Simulation summary

Stillinger-Weber (force field) run on Cd₂SSe (#115) finished: unit cell volume (4 atoms) = 105.0 Å³, volume per atom = 26.24 Å³
DFT-HSE06 run on CaMg₂S₃ (#71) finished: unit cell volume = 233.2 Å³, number of atoms in the cell = 12
rev-vdW-DF2 run on Sn₂Ge₆Se₇S (#8) finished: unit cell volume (32 atoms) = 769.2 Å³
DFT-r2SCAN run on hexagonal Co₂Ge (#194) finished: unit cell volume = 69.06 Å³, number of atoms in the cell = 6, volume per atom = 11.51 Å³